Formula; Symmetry; Method; Result
strontium tin sulfide Sr₂SnS₃; C2/c, monoclinic; SevenNet-l3i5 (machine-learned potential); unit cell volume (24 atoms) 654.7 Å³
CaCN₂ (calcium cyanamide); R3̄m, rhombohedral; r2SCAN meta-GGA; cell volume (hexagonal axes, Z = 3) 174.8 Å³
Cu-Au-Sn compound Cu₂Au₃Sn; Cmmm, orthorhombic; r2SCAN meta-GGA; "volume of the conventional unit cell 197.7 Å³; number of formula units Z 2; volume per atom 16.48 Å³"
vanadium niobium carbide VNbC₂; I4₁/amd, tetragonal; PET-OMat-S (machine-learned potential); unit cell volume (16 atoms) 165.3 Å³
KIBr; Cm, monoclinic; DFT (PBEsol); "unit cell volume (24 atoms) 979.5 Å³; volume per atom 40.81 Å³"
potassium rubidium oxide KRbO; P4/nmm, tetragonal; DFT (PBEsol); "cell volume 140.5 Å³; number of formula units Z 2; volume per atom 23.42 Å³"
Sr-Mg-Ag-Ga compound SrMgAg₂Ga; Imm2, orthorhombic; r2SCAN meta-GGA; "conventional cell volume 231.3 Å³; number of atoms in the cell 10"
Sc-Au-Al-Zn compound Sc₃Au₂Al₃Zn; Cm, monoclinic; r2SCAN meta-GGA; "cell volume 324.9 Å³; number of formula units Z 2; volume per atom 18.05 Å³"
K₂GeCl₆; P3̄m1, trigonal; r²SCAN+rVV10; volume of the unit cell (Z = 1) 227.8 Å³
rubidium copper mercury fluoride Rb₄Cu₃HgF₁₂; Im3̄m, cubic; r²SCAN+U; "volume of the conventional unit cell (Z = 2) 590.4 Å³; volume per atom 14.76 Å³"
europium cobalt osmium boride EuCo₂Os₂B₄; P4̄, tetragonal; DFT (PBE); cell volume (18 atoms) 211.3 Å³
BiSbS₂I₂; Pmc2₁, orthorhombic; PBE+D3(BJ); "conventional cell volume 351.0 Å³; number of formula units Z 2"
Sb₄TeSe₃I₄; P3m1, trigonal; r²SCAN+D3(BJ); "unit cell volume (Z = 1) 406.9 Å³; volume per atom 33.91 Å³"
GaAlPSb; Pmm2; r²SCAN+rVV10; "volume of the conventional unit cell 97.19 Å³; number of formula units Z 1"
yttrium nitride Y₅N₄; R3̄m, rhombohedral; rVV10; "unit-cell volume (hexagonal axes) 459.7 Å³; number of atoms in the cell 27; volume per atom 17.02 Å³"
BiSbTe4; P-6m2; PBE+D3(BJ); conventional cell volume (Z = 1) 184.8 Å³
CdSn2Br6; R-3m; r²SCAN+rVV10; unit cell volume (hexagonal axes, Z = 3) 860.8 Å³
Ge₃S₅Se; Cm, monoclinic; r²SCAN+D3(BJ); unit cell volume (18 atoms) 365.1 Å³
barium aluminum tin hydride BaAlSnH; P3m1, trigonal; DFT-LDA; "cell volume 91.17 Å³; number of atoms in the cell 4"
scandium indium nitride ScInN₂; R3̄m, rhombohedral; MACE-MPA-0 (machine-learned potential); "conventional cell volume (hexagonal axes) 146.1 Å³; number of atoms in the cell 12; volume per atom 12.17 Å³"
TaRu3; Pm-3m; WC; "unit cell volume 57.62 Å³; number of atoms in the cell 4"
Ca2Ni4Ge3P; P4mm; r2SCAN meta-GGA; "unit-cell volume (Z = 1) 157.7 Å³; volume per atom 15.77 Å³"
V3NiGa4; Pmn21; r2SCAN meta-GGA; "unit cell volume 222.1 Å³; number of atoms in the cell 16"
BaNi₂SbAs; I4mm, tetragonal; DFT (PBEsol); "cell volume 207.7 Å³; number of formula units Z 2"